- tetragonal TaRh<sub>4</sub>Al<sub>5</sub> in P4/mmm: mTASK calculated bandgap 0.00 eV